Task: estimate the r2SCAN+rVV10 result for rock-salt PbTe (space group Fm-3m).
Answer: band-gap shift per unit pressure -48.5 meV/GPa, calculated V(dE_g/dV) 2.17 eV, calculated logarithmic volume derivative of the minimum direct bandgap 2.17 eV and bulk modulus of elasticity 44.8 GPa
As measured, it has a pressure slope of the gap of -70 meV/GPa and a bulk modulus of 39.76 GPa (NaCl-type, 298 K, adiabatic).

Task: estimate the r2SCAN meta-GGA result for Hf₄NiZn (space group #124).
Answer: heat of formation -0.22 eV/atom

Q: What does rVV10 give for CaMnAs (space group #129)?
A: The DOS near E_F (about ±0.2 eV) is 0.398 states/eV per atom, the spin polarization ratio near the Fermi energy is 25.19 %, the Hill-averaged shear modulus G_H is 44.25 GPa, the E_VRH is 107.8 GPa, the C11 is 134.2 GPa and the C12 is 63.02 GPa.

Q: What does HSE06 hybrid DFT give for CsAg₃Se₂ (space group #164)?
A: The calculated band gap E_g is 2.65 eV.

Task: estimate the r2SCAN meta-GGA result for half-Heusler CoMnTe.
Answer: L* value 72, a* value -3, CIELAB b* -4 and C* value in CIELAB color space 5

Task: estimate the r2SCAN meta-GGA result for La3Mg3IrAu2 (space group P-62m).
Answer: EFG V_zz (La) -3.91 ×10²¹ V/m², La NQCC (absolute value) 19.5 MHz, highest ν_NQR(La) 4.09 MHz, EFG V_zz (Mg) 1.08 ×10²¹ V/m² and η_Q(Mg) 0.45

Task: estimate the HSE06 hybrid DFT result for Na₂MnI₂Br₂ (space group #65).
Answer: calculated band gap E_g 3.71 eV

Q: What does r2SCAN+rVV10 give for the Ta₃AlC₂(0001)/Sb₂Te₃(0001) interface (remark: this method failed a lab check: work of separation)?
A: The work of separation W_sep is 1.82 J m-2.

Task: estimate the r2SCAN+U result for Cs2AgFe3F12 (space group P-1).
Answer: effective density of states at the valence band edge at 300 K 1.4e+21 per cm³, valence-band separation E_v1 − E_v2 within the VBM spin channel 0.02 eV and energy offset to the valence-band maximum of the other spin channel 0.00 eV

Task: estimate the r2SCAN meta-GGA result for NiCu₃Al₂ (space group #65).
Answer: heat of formation -0.27 eV/atom

Q: What does optB88-vdW give for the (010) face of Ca₃PdCu (space group #11) (4.2-Å-thick slab)?
A: The DOS near E_F (about ±0.2 eV) is 0.601 states/eV per atom.

Task: estimate the DFT (PBEsol) result for a Pd(Au) center (site 1 of 2) in AuAg₂ (space group #189) (on 1 of 9 sublattice sites).
Answer: substitution energy E_sub -0.08 eV

Q: What does r2SCAN meta-GGA give for BaMg₉Ga₃ (space group #12)?
A: The real part of the dielectric function at 633 nm is -21 and the imaginary part of the dielectric constant at a wavelength of 633 nm is 22.

Task: estimate the r2SCAN+rVV10 result for the Mössbauer signal from 189Os nuclei in TlCu₂OsCl₈ (space group #2).
Answer: osmium isomer shift δ_IS (rel. to Ir-189 source) 0.91 mm/s

Task: estimate the r2SCAN meta-GGA result for Ti5Pt4Au (space group P4/mmm).
Answer: volume per atom 15.7 Å3/atom

Task: estimate the PET-OMat-S (machine-learned potential) result for La₂AgAu₃Si₄ (space group #21).
Answer: heat of formation -0.64 eV/atom

Q: What does r2SCAN meta-GGA give for AgCNH2S2 (space group I-42d)?
A: The electronic part of the relative permittivity (ε_el) is 5.03, the phonon contribution to the static permittivity is 3.64, the refractive index is 2.24, the Δn is 0.126, the reflectivity below the band gap is 0.147 and the electronic polarizability volume is 13.4 Å³ per formula unit.

Q: What does r2SCAN with HSE06 band edges give for the WGe₂–CdS(0001) interface (remark: this method failed a lab check: a barrier's change between two contacts on one III–V crystal; this method failed a lab check: a barrier's change between two nitrides or other such compounds on Si or Ge)?
A: The φ_Bn is 0.0546 eV and the φ_Bp is 2.11 eV.

Task: estimate the vdW-DF3-opt2 result for Ga₂SeS (space group #164).
Answer: E_exfol 17.1 meV Å⁻², ionisation energy of a free-standing layer 6.256 eV, net magnetic moment per unit area of a freestanding monolayer 0 μB per nm², calculated monolayer E_g,dir − E_g 0.07 eV and calculated band gap shift of the free-standing single layer relative to the bulk 1.09 eV

Task: estimate the r2SCAN+D3(BJ) result for TiWS₃Se (space group #156).
Answer: frequency of the lowest Γ-point optical mode (negative values denote imaginary frequencies) 28.78 1/cm

Q: What does r2SCAN meta-GGA give for Ca₂RuO₄ (space group #14)?
A: The net magnetic moment μ is 0.29 μB per atom.

Q: What does r2SCAN + spin-orbit coupling give for Cu₂CdIn₂Se₅ (space group #8) (remark: The undoped crystal's own electrons and holes change the coefficient by 10 μV/K or more up to 10¹⁹ per cm³ at 300 K, up to 10²⁰ at 600 K and up to 10²⁰ at 900 K, and the second set's often at heavier doping and lower temperature too. Those values, of which some even have their sign reversed, hang on the gap, and on giving electrons and holes the same relaxation time. r2SCAN can close a real gap. HSE06 gives these bands a gap of 0.58 eV)?
A: The undoped Seebeck coefficient at 300 K is -33 μV/K, the undoped Seebeck coefficient at 600 K is -47 μV/K and the undoped Seebeck coefficient at 900 K is -56 μV/K.

Q: What does r2SCAN meta-GGA give for ZnAl₁₄Si (space group #38)?
A: The spectral reflectance R(λ) at 450 nm is 91 %, the spectral reflectance R(λ) at 550 nm is 91 %, the spectral reflectance R(λ) at 633 nm is 91 % and the spectral reflectance R(λ) at 650 nm is 91 %.

Task: estimate the r2SCAN meta-GGA result for Li₃BaP₂ (space group #12).
Answer: energy spacing of the two uppermost valence bands 0.19 eV